Computed values

Within DFT-r2SCAN, BaRh2GaGe (space group I4mm) is found to have a mean atoms-in-molecules (AIM) basin volume for Ba of 25.8 Å^3, a mean atoms-in-molecules (AIM) basin volume for Rh of 20.6 Å^3, a mean atoms-in-molecules (AIM) basin volume for Ga of 18.5 Å^3 and a mean atoms-in-molecules (AIM) basin volume for Ge of 20.0 Å^3.

CuHgInTe3 (space group Cm, #8) was studied in r2SCAN+rVV10, where its mean atoms-in-molecules (AIM) basin volume for Cu equals 17.3 Å^3, its mean atoms-in-molecules (AIM) basin volume for Hg equals 29.4 Å^3, its mean atoms-in-molecules (AIM) basin volume for In equals 24.9 Å^3 and its mean atoms-in-molecules (AIM) basin volume for Te equals 38.9 Å^3.

MgO8Ti4 (space group P1, #1) was studied in r2SCAN+U, where its mean atoms-in-molecules (AIM) basin volume for Mg equals 4.9 Å^3, its mean atoms-in-molecules (AIM) basin volume for Ti equals 7.7 Å^3 and its mean atoms-in-molecules (AIM) basin volume for O equals 14.8 Å^3.

Sr4Zn3 (space group R-3m, #166) was studied in DFT-r2SCAN, where its mean atoms-in-molecules (AIM) basin volume for Sr equals 25.5 Å^3 and its mean atoms-in-molecules (AIM) basin volume for Zn equals 44.6 Å^3.

Within DFT-r2SCAN, CaFe2O6S2Sr4 (space group P-4m2, #115) is found to have a mean atoms-in-molecules (AIM) basin volume for Sr of 16.8 Å^3, a mean atoms-in-molecules (AIM) basin volume for Ca of 15.3 Å^3, a mean atoms-in-molecules (AIM) basin volume for Fe of 8.4 Å^3, a mean atoms-in-molecules (AIM) basin volume for O of 14.0 Å^3 and a mean atoms-in-molecules (AIM) basin volume for S of 35.7 Å^3.

Within DFT-r2SCAN, AlIr2Mn (space group P4/mmm, #123) is found to have a mean atoms-in-molecules (AIM) basin volume for Ir of 20.5 Å^3, a mean atoms-in-molecules (AIM) basin volume for Mn of 9.1 Å^3 and a mean atoms-in-molecules (AIM) basin volume for Al of 4.4 Å^3.

Cs3La3PuTe8 (space group R-3m, #166) was studied in r2SCAN+rVV10, where its mean atoms-in-molecules (AIM) basin volume for Cs equals 40.9 Å^3, its mean atoms-in-molecules (AIM) basin volume for La equals 23.9 Å^3, its mean atoms-in-molecules (AIM) basin volume for Pu equals 22.5 Å^3 and its mean atoms-in-molecules (AIM) basin volume for Te equals 52.1 Å^3.

Within DFT-r2SCAN, V2Mn3Ga (space group Cmmm) is found to have a mean atoms-in-molecules (AIM) basin volume for V of 11.9 Å^3, a mean atoms-in-molecules (AIM) basin volume for Mn of 14.1 Å^3 and a mean atoms-in-molecules (AIM) basin volume for Ga of 15.8 Å^3.

C12H16S2 (space group Pc, #7) was studied in r2SCAN+rVV10, where its mean atoms-in-molecules (AIM) basin volume for C equals 9.9 Å^3, its mean atoms-in-molecules (AIM) basin volume for H equals 6.4 Å^3 and its mean atoms-in-molecules (AIM) basin volume for S equals 25.3 Å^3.

La4Ni3Ru (space group Pmm2) was studied in DFT-r2SCAN, where its mean atoms-in-molecules (AIM) basin volume for La equals 23.7 Å^3, its mean atoms-in-molecules (AIM) basin volume for Ni equals 21.0 Å^3 and its mean atoms-in-molecules (AIM) basin volume for Ru equals 24.5 Å^3.

AgIn2Sr8 (space group C2/m, #12) was studied in DFT-r2SCAN, where its mean atoms-in-molecules (AIM) basin volume for Sr equals 28.8 Å^3, its mean atoms-in-molecules (AIM) basin volume for Ag equals 72.0 Å^3 and its mean atoms-in-molecules (AIM) basin volume for In equals 72.9 Å^3.

Within DFT-r2SCAN, In5Mg3 (space group Cm, #8) is found to have a mean atoms-in-molecules (AIM) basin volume for Mg of 8.7 Å^3 and a mean atoms-in-molecules (AIM) basin volume for In of 33.7 Å^3.

Within DFT-r2SCAN, Sr2AuGe3 (space group Fmmm) is found to have a mean atoms-in-molecules (AIM) basin volume for Sr of 19.8 Å^3, a mean atoms-in-molecules (AIM) basin volume for Au of 30.4 Å^3 and a mean atoms-in-molecules (AIM) basin volume for Ge of 26.7 Å^3.

Within DFT-r2SCAN, Al5Cu12Y2 (space group R-3m, #166) is found to have a mean atoms-in-molecules (AIM) basin volume for Y of 15.3 Å^3, a mean atoms-in-molecules (AIM) basin volume for Cu of 15.8 Å^3 and a mean atoms-in-molecules (AIM) basin volume for Al of 9.8 Å^3.

Within DFT-r2SCAN, Ca2GaSi (space group Amm2) is found to have a mean atoms-in-molecules (AIM) basin volume for Ca of 15.5 Å^3, a mean atoms-in-molecules (AIM) basin volume for Ga of 33.1 Å^3 and a mean atoms-in-molecules (AIM) basin volume for Si of 35.7 Å^3.

Within DFT-r2SCAN, cubic Laves phase Pt2Pu is found to have a mean atoms-in-molecules (AIM) basin volume for Pu of 19.3 Å^3 and a mean atoms-in-molecules (AIM) basin volume for Pt of 18.9 Å^3.